DFT results

DFT-r2SCAN gives SiAs (R3m) a conventional cell volume (hexagonal axes, 12 atoms) of 286.8 Å³.
r2SCAN+rVV10 gives C10H18O4 (P2_1/c) a unit cell volume (64 atoms) of 499.2 Å³.
DFT-r2SCAN predicts that Pt1 Rh5 Zn6 (Cmmm) has a cell volume (Z = 2) of 321.8 Å³.
DFT-r2SCAN predicts that Bi8 Ca8 Se32 Y7 Zr1 (C2/m) has a conventional cell volume of 3209 Å³ and a number of formula units Z of 2.
rVV10 predicts that W2MoReS8 (P3m1) has a conventional cell volume (Z = 1) of 222.3 Å³.
GAM predicts that Ni1 Pt1 W1 (P4/nmm) has a unit cell volume of 85.44 Å³, a number of formula units Z of 2 and a volume per atom of 14.24 Å³.
SevenNet-l3i5 (machine-learned potential) gives C1 Mo3 N3 Ti1 (Pm-3m) a cell volume V (Z = 1) of 82.52 Å³.
DFT-r2SCAN predicts that Ag2ThF6 (P-62m) has a cell volume of 128.3 Å³ and a number of atoms in the cell of 9.
DFT (LDA) predicts that Nb2WMo (P2/m) has a unit cell volume (4 atoms) of 63.84 Å³.
r2SCAN+D4 gives C1 I1 N1 Se1 (Cmc2_1) a volume of the conventional unit cell (16 atoms) of 422.4 Å³.
DFT-PBEsol gives Zr2Hf2CoIrSi4 (C222) a volume of the conventional unit cell of 330.9 Å³ and a number of atoms in the cell of 20.
DFT-PBEsol predicts that Hg5S2Se2Te (C2/m) has a unit cell volume of 456.7 Å³ and a number of formula units Z of 2.
DFT-PBEsol predicts that Pt3Si (C2/m) has a cell volume of 233.6 Å³ and a number of formula units Z of 4.
DFT-r2SCAN gives Cr3 Nb4 (P6/mmm) a volume of the conventional unit cell (7 atoms) of 107.9 Å³.
MACE-MPA-0 (machine-learned potential) gives La1 O6 Pb2 V1 (Pmm2) a unit-cell volume (10 atoms) of 174.7 Å³.
DFT-r2SCAN gives LaOs2Ge2 (I4/mmm) a unit cell volume of 188.9 Å³, a number of atoms in the cell of 10 and a volume per atom of 18.89 Å³.
MACE-MPA-0 (machine-learned potential) predicts that CaPbTi2O6 (Pmm2) (remark: doubtful: it relaxed to a cell whose proportions differ from the given one's by over 8%) has a conventional cell volume (10 atoms) of 138.0 Å³.
DFT-r2SCAN gives Ti3ReRh2 (P4/mmm) a unit cell volume of 88.86 Å³ and a number of formula units Z of 1.
rigid-ion Morse (force field) gives Mg2SnGeO6 (R3) a volume of the conventional unit cell (hexagonal axes) of 316.1 Å³, a number of formula units Z of 3 and a volume per atom of 10.54 Å³.
DFT-PBE gives cubic SrCl2 a volume of the unit cell (12 atoms) of 353.4 Å³.
DFT-PBE predicts that Mg2 O6 Si1 Ti1 (R3) has a conventional cell volume (hexagonal axes, 30 atoms) of 292.2 Å³.
r2SCAN+D3(BJ)-ATM gives C14H14I2N2OZn (P-1) a volume of the unit cell of 847.2 Å³, a number of formula units Z of 2 and a volume per atom of 12.46 Å³.
r2SCAN+D4 gives As1 S1 Se1 (P2_1/c) a volume of the conventional unit cell of 303.4 Å³ and a number of formula units Z of 4.
DFT-PBE gives Ga3 Ir3 Mo1 Ti2 (P6_3/mcm) a unit cell volume of 268.4 Å³ and a number of formula units Z of 2.